Within PBEsol+SOC, HoNa3Cl6 in P2_1/c, monoclinic (remark: other calculations of this phase find no net moment) is found to have a net moment per formula unit of 3.87 μB.

Within r2SCAN+rVV10, InGeAsO6 in P321, trigonal is found to have a net moment of 0.00 μB/formula unit.

BaMn3O6 in C2/m was studied in DFT-r2SCAN (remark: the magnetic order is undecided), where its magnetic moment equals 3.88 μB/formula unit.

LiTiO5As in Pnma, orthorhombic was studied in DFT-HSE06, where its net magnetic moment equals 0.00 μB per formula unit.

Within DFT-HSE06, thortveitite-type V2Mn2O7 is found to have a net magnetic moment per formula unit of 0.00 μB.

EuCa3N2H2 in Pm, monoclinic was studied in DFT-r2SCAN, where its total magnetic moment per formula unit equals 7.00 μB.

Within DFT-r2SCAN, Cu4Te5Se in Pmmn is found to have a net moment per formula unit of 0.00 μB.

SnBi2Sr5O12 in P2_1/c, monoclinic was studied in DFT-r2SCAN, where its magnetic moment equals 0.00 μB per formula unit.

W2VS4Te2 in P3m1 was studied in optB88-vdW (remark: another spin order may be lower), where its net magnetic moment equals 0.81 μB/formula unit.

Within DFT-HSE06, Ti7La24SbO48 in Cm, monoclinic (remark: the magnetic order is undecided) is found to have a magnetic moment per formula unit of 3.00 μB.

Within DFT-r2SCAN, Al31CoO48 in R3, rhombohedral is found to have a total spin moment per formula unit of 0.00 μB.

ZrO2 in Pbcm, orthorhombic was studied in DFT-r2SCAN, where its net moment equals 0.00 μB per formula unit.

AlTlF4 in P4/mbm, tetragonal was studied in DFT-r2SCAN, where its magnetic moment equals 0.00 μB per formula unit.

SbAsSe3 in P2_1/c, monoclinic was studied in r2SCAN+rVV10, where its magnetic moment equals 0.00 μB/formula unit.

Within r2SCAN+U, Ni3OF5 in P2/m, monoclinic is found to have a net magnetic moment per formula unit of 3.00 μB.

CoK3O3I in P6_3/m, hexagonal was studied in r2SCAN+U+rVV10 (remark: the magnetic order is undecided), where its magnetic moment equals 1.00 μB/formula unit.

VTcF6 in P312 was studied in r2SCAN+U, where its net magnetic moment per formula unit equals 0.00 μB.

Within DFT-HSE06, Cs9SrW5TcO24 in P1 is found to have a magnetic moment of 0.00 μB/formula unit.

Within r2SCAN+rVV10, MnCeRbSe3 in Cmcm, orthorhombic is found to have a net moment of 0.00 μB per formula unit.

NbK2SbO6 in I4/mmm, tetragonal was studied in DFT-HSE06, where its net magnetic moment equals 0.00 μB/formula unit.

Mg3TeSe2 in Cc, monoclinic was studied in r2SCAN+rVV10, where its total spin moment equals 0.00 μB per formula unit.

Within DFT-r2SCAN, Ga4InCoZr in P4/mmm, tetragonal is found to have a total magnetic moment of 0.00 μB/formula unit.

Within DFT-r2SCAN, GaAuBa in P2_13, cubic is found to have a net magnetic moment of 0.00 μB per formula unit.

Within r2SCAN+rVV10, YAlS3 in Pnma is found to have a net moment of 0.00 μB per formula unit.

Within DFT-r2SCAN, AlPdY6 in I4/mmm, tetragonal is found to have a net moment per formula unit of 0.00 μB.

Pd2Co5Fe in P3m1, trigonal was studied in DFT (LDA) (remark: another spin order may be lower), where its total magnetic moment per formula unit equals 10.91 μB.

Within DFT-r2SCAN, AlFeSc in Amm2, orthorhombic is found to have a net magnetic moment of 1.69 μB/formula unit.

Within mBJ, InVAsF6 in P3, trigonal (remark: another spin order may be lower) is found to have a magnetic moment per formula unit of 3.00 μB.

chalcopyrite-type ZnSiP2 was studied in DFT-r2SCAN, where its total magnetic moment per formula unit equals 0.00 μB.

Within DFT-r2SCAN, Pt3LaSe4 in Pm-3n, cubic is found to have a magnetic moment per formula unit of 0.00 μB.

Within DFT-r2SCAN, BeMnB3 in P2_1/m, monoclinic is found to have a total spin moment per formula unit of 0.00 μB.

CaPtP in Pmc21 was studied in DFT-r2SCAN, where its net magnetic moment equals 0.00 μB/formula unit.